Simulation summary

| crystal | symmetry | case | theory | remark | result |
|---|---|---|---|---|---|
| Nb6WGa | Pm-3 | - | DFT (r2SCAN) | - | field gradient Vzz (Nb) 13.4 ×10²¹ V/m²; field gradient's asymmetry (Nb) 0.88; quadrupole coupling size (Nb) 104 MHz; highest NQR line (Nb) 16.2 MHz; field gradient Vzz (W) 0.00 ×10²¹ V/m²; field gradient Vzz (Ga) 0.00 ×10²¹ V/m² |
| Bi3InMo2O12 | C2/c, No. 15 | F dopant on an O site, 8f lattice site located at 0.05, 0.29, 0.53 | hybrid DFT (HSE06) | further charges may be stable | transition level above valence band (+1/0) 3.25 eV; transition level below conduction band (+1/0) 0.70 eV |
| MgTi2Zr | P4mm, No. 99 | - | r2SCAN-L | - | density of states within about 0.2 eV of the Fermi level 0.866 states/eV per atom |
| KAg2SbS3 | P-1, No. 2 | - | hybrid DFT (HSE06) | - | theoretical least direct gap 2.61 eV; theoretical band gap with spin-orbit coupling 2.57 eV; theoretical least direct gap with spin-orbit coupling 2.59 eV |
| Ag3Ti3S8 | R-3m | - | DFT (r2SCAN) | - | resistivity times mean free path along worst axis 59.1 ×10⁻¹⁶ Ω m² |
| CoGeSTe | Cm, No. 8 | - | DFT (r2SCAN) | - | density of states within about 0.2 eV of the Fermi level 0.518 states/eV per atom |
| K3DyAs2S8 | C2/c | - | r2SCAN+rVV10 shifted to the HSE06 gap | - | refractive index at long wavelengths 2.12; electronic permittivity 4.48; refractive index at 589 nm 2.21; birefringence at long wavelengths 0.109; birefringence at 589 nm 0.143; Abbe number 15 |
| BaMgO2 | P3_121, No. 152 | - | DFT (r2SCAN) | signs depend on the cell's orientation | electrons' part of the Pockels coefficient (r11) -0.88 pm/V; electrons' part of the Pockels coefficient (r41) 0.00 pm/V |